Crystal & Symmetry & Method & Onset of direct absorption at 10 per μm [eV] & Direct absorption at 589 nm [per μm] & Efficiency of an ideal solar cell 0.5 μm thick by direct absorption [%] \\
\hline
Rb$_2$UHfO$_6$ (rubidium uranium hafnium oxide) & Fm$\bar{3}$m, No. 225 & r2SCAN shifted to the HSE06 gap & 4.36 & 0.00 & 0.1 \\